DFT results

BaZn12 (I4/mmm)
functional: DFT-r2SCAN
conventional cell volume: 432.1 Å³
number of formula units Z: 2
volume per atom: 16.62 Å³

VPdGe (P4/nmm, No. 129)
functional: PET-OMAD-S (machine-learned potential)
conventional cell volume: 86.38 Å³
number of formula units Z: 2

CuCdPS4 (I-4, No. 82)
functional: DFT-r2SCAN
conventional cell volume (Z = 2): 306.6 Å³
volume per atom: 21.90 Å³

YI3 (R-3)
functional: rev-vdW-DF2
conventional cell volume (hexagonal axes, Z = 6): 1011 Å³

SrPbF4 (P4/mmm)
functional: DFT-PBEsol
conventional cell volume: 99.10 Å³
number of atoms in the cell: 6

Tl4H2SeSBr2 (Pm, No. 6)
functional: DFT-r2SCAN
conventional cell volume (10 atoms): 277.9 Å³

Y8AlSi2O16(AsO4) (P1, No. 1)
functional: DFT-r2SCAN
conventional cell volume: 438.7 Å³
number of formula units Z: 1

Cu2Sn2O5 (P4/mmm)
functional: r2SCAN+rVV10
conventional cell volume (Z = 1): 131.0 Å³

Th5Tc3 (P63/mcm)
functional: r2SCAN+rVV10
conventional cell volume (16 atoms): 397.1 Å³
volume per atom: 24.82 Å³

Y2P (P4/nmm, No. 129)
functional: DFT-PBEsol
conventional cell volume: 134.8 Å³
number of formula units Z: 2

ZrCu2Si2 (Cmcm, No. 63)
functional: DFT-r2SCAN
conventional cell volume (20 atoms): 293.0 Å³

ThIBr (R3m, No. 160)
functional: r2SCAN+D4
conventional cell volume (hexagonal axes): 309.0 Å³
number of atoms in the cell: 9
volume per atom: 34.33 Å³

Sr5Ni2Sb (I4/mcm, No. 140)
functional: DFT-r2SCAN
conventional cell volume (32 atoms): 1035 Å³

In3Al2P3As2 (R3m, No. 160)
functional: DFT-PBEsol
conventional cell volume (hexagonal axes): 731.6 Å³
number of formula units Z: 3
volume per atom: 24.39 Å³

Re2S3Se (P3m1, No. 156)
functional: optB88-vdW
conventional cell volume: 112.4 Å³
number of formula units Z: 1

Mg4CdSnS6 (P2/m, No. 10)
functional: BLYP
conventional cell volume (Z = 1): 245.9 Å³
volume per atom: 20.49 Å³